Computed values

When YMn6Ge6 (Immm) is calculated with DFT-r2SCAN, the number of 4d electrons per yttrium atom in filled states is 2.4, the normalized first moment of the occupied Y 4d projected density of states about E_F is -3.23 eV, the number of 3d electrons per manganese atom in filled states is 5.9, the normalized first moment of the occupied Mn 3d projected density of states about E_F is -2.13 eV, the number of 4s electrons per germanium atom in filled states is 1.4 and the normalized first moment of the occupied Ge 4s projected density of states about E_F is -9.02 eV.
When positive charge carriers (holes) in O8SiSn6 (P63mc) is calculated with HSE06 + spin-orbit coupling, the maximum PF/τ at 300 K is 15 ×10¹⁰ W/(m K² s), the maximum PF/τ at 600 K is 15 ×10¹⁰ W/(m K² s) and the maximum PF/τ at 900 K is 15 ×10¹⁰ W/(m K² s).
We ran r2SCAN+rVV10 on glassy Si0.415N0.585:H (25.8 at.% H, mass density 2.3 g cm⁻³) (remark: a learned potential made the glass; this method failed its lab check; its conductivities tend to be low) and found that its k_AF (T = 600 K) is 1.19 W m⁻¹ K⁻¹.
When Al2C2MoNb3 (11-20) (P3m1) (4.6 Å thick) is calculated with DFT-HSE06, the workfunction is 3.64 eV.
When TiV4W5 (P4/mmm) is calculated with DFT-r2SCAN, the average interband ε₂ between 800 and 2500 nm is 27.
We ran DFT-r2SCAN on Ba8PdPt2Au (P2/m) (remark: metallic, and in good metals electrons carry most of the heat) and found that its ratio of bulk to shear moduli (K/G) is 2.43, its longitudinal sound velocity v_L is 2.47 km s⁻¹, its v_t is 1.27 km s⁻¹, its mean sound velocity v_m is 1.43 km s⁻¹, its Debye temperature (Θ_D) is 119 K and its κ_L,min is 0.22 W m⁻¹ K⁻¹.
When a random alloy of CuAl0.5In0.5S2 (I-42d) is calculated with DFT-HSE06, the calculated band gap with SOC is 1.92 eV and the calculated bowing constant of the band gap is 0.96 eV.
We ran vdW-DF2 on CHfSV (P-6m2) and found that its density of states within about 0.2 eV of the Fermi energy is 0.534 states/eV per atom.
When BiHI3KO10 (P-1) is calculated with r2SCANh, the calculated band gap is 4.41 eV.
We ran SG4 on Cu2InMg3 (P4/mmm) (at the lattice parameters of Mg3Au2In) (remark: without LO-TO splitting) and found that its highest optical phonon frequency at Γ is 268 cm⁻¹.
We ran r2SCAN+U on LiMn3F7 (Cmcm) and found that its electron m* (∥ c) is 0.55 m_e, its electron effective mass along the a axis is 0.57 m_e and its electron effective mass along b is 0.60 m_e.
When Fe13Ga3 (Amm2) is calculated with DFT-r2SCAN, the maximum local magnetic moment is 2.79 μ_B, the μ_0M is 2.03 T, the Fermi-level spin polarization magnitude is 43 % and the energetic preference for ferromagnetism over the lowest-lying alternative ordering is 108 meV per magnetic atom.
When the neutral point defect V(O) in B6Ba3Ge2O16 (P-1) (Wyckoff 2i, x = 0.29, y = 0.96, z = 0.68, oxygen-rich growth) is calculated with DFT-r2SCAN, the E_f (unrelaxed) is 5.20 eV and the change in total magnetization is 0.0 μ_B.
We ran DFT-r2SCAN on β-lithium sulfate (T/K = 300) and found that its isochoric volumetric heat capacity is 2.27 MJ/(m³ K).
We ran r2SCAN, at 300 K with vibrations on PaFeAl2 (Cmcm) and found that its V(300 K) from r2SCAN with phonon contributions is 17.34 A^3/atom.
When argyrodite Ag8GeS6 (structure from r2SCAN relaxation) is calculated with mBJ, the calculated smallest valence-to-conduction band separation at the same k-point is 1.48 eV. Experimentally, it has a band gap of 1.39 eV (single crystal, photocurrent quantum yield spectra).